| formula | space group | theory | remark | result |
|---|---|---|---|---|
| Ag9Pd2Sr3 | Immm | DFT-r2SCAN | - | unit-cell volume 616.0 Å³; number of atoms in the cell 28 |
| Mn4NbZr | R3m | r2SCAN+rVV10 | - | unit cell volume (hexagonal axes) 278.5 Å³; number of atoms in the cell 18 |
| CuRh4Zn5 | P4/mmm | DFT-r2SCAN | - | volume of the unit cell 131.5 Å³; number of atoms in the cell 10 |
| VMn2Ga | I4/mmm | DFT-PBEsol | doubtful | volume of the unit cell 94.26 Å³; number of formula units Z 2; volume per atom 11.78 Å³ |
| As2Os3 | P-3m1 | DFT-r2SCAN | - | unit cell volume 77.49 Å³; number of atoms in the cell 5 |
| AlPSc | Immm | r2SCAN+rVV10 | - | unit-cell volume (156 atoms) 2796 Å³ |
| permingeatite (Cu3SbSe4) | - | r2SCAN+rVV10 | - | unit cell volume (Z = 2) 357.1 Å³ |
| Bi2Te5 | C2/m | rVV10 | - | volume of the unit cell (Z = 2) 513.9 Å³; volume per atom 36.71 Å³ |
| O7P4S | P-1 | r2SCAN+rVV10 | - | volume of the conventional unit cell (24 atoms) 361.0 Å³ |
| Ag2BaS2Se2Sn | C2 | DFT-PBEsol | - | conventional cell volume (16 atoms) 411.2 Å³; volume per atom 25.70 Å³ |
| Zr2Sn2S5Se3 | Pm | DFT (LDA) | - | cell volume V 271.0 Å³; number of formula units Z 1 |
| Fe8Mo3Nb | P3m1 | DFT-r2SCAN | - | unit cell volume 158.9 Å³; number of atoms in the cell 12 |